Q: What does MACE-MPA-0+D3(BJ) (machine-learned potential) give for BiSbTe3 (R3m)?
A: The conventional cell volume (hexagonal axes) is 490.9 Å³ and the number of atoms in the cell is 15.

Task: estimate the r2SCAN+U+rVV10 result for Co2HfSnO6 (Ibca).
Answer: unit cell volume (80 atoms) 926.4 Å³ and volume per atom 11.58 Å³

Task: estimate the PET-OMAD-S+D3(BJ) (machine-learned potential) result for In2Ga2SSe3 (Cm).
Answer: unit cell volume 388.9 Å³ and number of formula units Z 2

Q: What does r2SCAN give for CaEuS2 (P4/mmm)?
A: The cell volume V is 97.28 Å³ and the number of atoms in the cell is 4.

Task: estimate the PBE+U result for Rb2Mn3Ge5O14 (P1).
Answer: unit cell volume (Z = 1) 361.2 Å³

Q: What does SevenNet-l3i5 (machine-learned potential) give for In2GaNAs2 (P3m1)?
A: The cell volume V (6 atoms) is 137.9 Å³.

Task: estimate the r2SCAN result for Ta6BSi2 (P-62m).
Answer: unit-cell volume 138.1 Å³, number of formula units Z 1 and volume per atom 15.35 Å³

Task: estimate the r2SCAN+rVV10 result for Cd24ZnBe7Se32 (P-43m).
Answer: unit-cell volume 1620 Å³, number of formula units Z 1 and volume per atom 25.31 Å³

Q: What does AM05 give for La2Al2SeS3 (Pm)?
A: The unit cell volume is 170.5 Å³, the number of formula units Z is 1 and the volume per atom is 21.31 Å³.

Task: estimate the rVV10 result for MgAuPtAl (F-43m).
Answer: volume of the unit cell (Z = 4) 261.5 Å³

Q: What does r2SCAN give for strontium orthogermanate (I4/mmm)?
A: The conventional cell volume is 181.6 Å³, the number of atoms in the cell is 14 and the volume per atom is 12.97 Å³.

Q: What does PBEsol give for BaSrLi2P2 (P-3m1)?
A: The volume of the conventional unit cell is 138.3 Å³ and the number of formula units Z is 1.

Q: What does PBE give for VTaC2 (P4/mmm)?
A: The unit cell volume (Z = 1) is 41.02 Å³.

Task: estimate the rev-vdW-DF2 result for Cu(NH3)2(C2N3)2 (P2_1/c).
Answer: unit-cell volume (Z = 2) 425.2 Å³ and volume per atom 11.19 Å³

Task: estimate the SevenNet-0 (machine-learned potential) result for BiTiO3 (P6_3/mmc).
Answer: volume of the unit cell (10 atoms) 140.3 Å³

Task: estimate the r2SCAN+rVV10 result for YCl3 (P63/m).
Answer: unit cell volume (8 atoms) 188.1 Å³

Q: What does SCAN+rVV10 give for gamma′-gallium monoselenide (R-3m)?
A: The conventional cell volume (hexagonal axes) is 297.4 Å³ and the number of atoms in the cell is 12.

Q: What does r2SCAN give for SrYBO4 (P2_1/m)?
A: The conventional cell volume is 168.3 Å³ and the number of atoms in the cell is 14.

Task: estimate the r2SCAN result for ScTi2Co (P2_1/m).
Answer: unit cell volume 136.5 Å³ and number of formula units Z 2

Q: What does PBEsol give for YPt3B (R-3m)?
A: The cell volume (hexagonal axes) is 236.2 Å³, the number of atoms in the cell is 15 and the volume per atom is 15.75 Å³.

Task: estimate the PBE result for delta-AuSn (P63/mmc).
Answer: unit cell volume 96.46 Å³ and number of atoms in the cell 4

Q: What does PBE give for Hg3Te2Br2 (I213)?
A: The unit cell volume (28 atoms) is 976.1 Å³.

Task: estimate the r2SCAN result for BaGeO3 (P63/mmc).
Answer: unit cell volume 140.8 Å³ and number of atoms in the cell 10

Q: What does PBEsol give for NbWSe4 (Cmmm)?
A: The volume of the unit cell is 260.5 Å³ and the number of atoms in the cell is 12.

Q: What does r2SCAN+rVV10 give for LaNi2Ag3 (P6/mmm)?
A: The unit cell volume (6 atoms) is 106.9 Å³.

Task: estimate the r2SCAN result for Sc12Ru4InGa (Immm).
Answer: cell volume V 751.7 Å³ and number of atoms in the cell 36

Task: estimate the PET-MAD-S 1.6 (machine-learned potential) result for NaInSe2 (R-3m).
Answer: unit cell volume (hexagonal axes, Z = 3) 288.2 Å³ and volume per atom 24.02 Å³

Q: What does LDA give for KCsO (P4/nmm)?
A: The unit cell volume (Z = 2) is 148.2 Å³.

Q: What does r2SCAN give for VInO2 (R-3m) (remark: doubtful: the cells may be in different spin or electronic states, so their differences needn't come from the stated change)?
A: The cell volume (hexagonal axes) is 155.6 Å³ and the number of formula units Z is 3.

Task: estimate the r2SCAN result for CsTa8Si8N20 (P-6m2).
Answer: cell volume V 471.8 Å³, number of formula units Z 1 and volume per atom 12.75 Å³

Q: What does r2SCAN give for CaMgCu2As2 (P2_1/m)?
A: The unit cell volume (12 atoms) is 214.0 Å³.

Task: estimate the r2SCAN result for HfPd3 (Pm-3m).
Answer: volume of the unit cell (4 atoms) 63.08 Å³